Computed values

With optPBE-vdW, we obtain for Ta3Nb3Cd3Ag in Amm2, orthorhombic a unit-cell volume of 386.0 Å³ and a number of atoms in the cell of 20.

With DFT-r2SCAN, we obtain for LiCuSi in Fmmm, orthorhombic a unit-cell volume (24 atoms) of 319.2 Å³ and a volume per atom of 13.30 Å³.

With DFT (LDA), we obtain for B2 AuCd in Pm-3m a unit-cell volume of 35.38 Å³ and a number of atoms in the cell of 2.

Calculations on NbMoAl10 in R-3, rhombohedral with PET-OMat-S (machine-learned potential) yield a unit-cell volume (hexagonal axes) of 570.3 Å³ and a number of atoms in the cell of 36.

Calculations on NaNdTa2O6 in Fm-3m, cubic with MACE-MPA-0 (machine-learned potential) yield a unit-cell volume of 517.8 Å³ and a number of atoms in the cell of 40.

With DFT-HSE06, we obtain for PtCu in Pm-3m, cubic a unit-cell volume of 26.99 Å³ and a number of formula units Z of 1.

Calculations on AcCdAsSe in Pmmn, orthorhombic with r2SCAN+rVV10 yield a unit-cell volume of 229.2 Å³ and a number of atoms in the cell of 8.

With SevenNet-l3i5 (machine-learned potential), we obtain for K2ZrF6 in P-31m, trigonal a unit-cell volume (Z = 1) of 172.1 Å³.

Calculations on SrFeSbO5 in Pbam, orthorhombic with r2SCAN+U yield a unit-cell volume (32 atoms) of 423.0 Å³.

With DFT-r2SCAN, we obtain for Au3Al in R-3m, rhombohedral a unit-cell volume (hexagonal axes, Z = 3) of 207.1 Å³.

With r2SCAN+rVV10, we obtain for Ag2Hg5GeS8 in Cm, monoclinic a unit-cell volume (32 atoms) of 765.4 Å³ and a volume per atom of 23.92 Å³.

With DFT-r2SCAN, we obtain for SiCO4 in I-4, tetragonal a unit-cell volume of 124.3 Å³ and a number of formula units Z of 2.